According to PBEsol, magnesium metagermanate (C2/m) has a cell volume of 218.2 Å³, a number of formula units Z of 4 and a volume per atom of 10.91 Å³.